Computed values

Compound & Symmetry & Theory & Result \\
\hline
Pd4Ag5 & Immm & HSEsol & unit cell volume 282.2 Å³; number of formula units Z 2 \\
MnIrSn & F-43m & BLYP & volume of the conventional unit cell (12 atoms) 243.8 Å³ \\
ZnHgCd$_3$Te$_5$ & Cm & PET-OMat-S (machine-learned potential) & unit cell volume 699.8 Å³; number of formula units Z 2 \\
Zr5B3 & R-3m & DFT (r2SCAN) & cell volume V (hexagonal axes) 769.4 Å³; number of formula units Z 6; volume per atom 16.03 Å³ \\
zinc blende ZnSe & - & r2SCAN+rVV10 & unit-cell volume 179.4 Å³; number of atoms in the cell 8 \\
Ca$_5$Cl$_2$Br$_8$ & P4/n & r2SCAN+rVV10 & volume of the conventional unit cell 809.6 Å³; number of formula units Z 2; volume per atom 26.99 Å³ \\
orthorhombic PtGe & - & DFT (LDA) & unit cell volume 126.5 Å³; number of atoms in the cell 8; volume per atom 15.81 Å³ \\
Ti$_3$GaN$_2$ & P6$_3$/mmc & DFT (r2SCAN) & cell volume V (12 atoms) 141.0 Å³; volume per atom 11.75 Å³ \\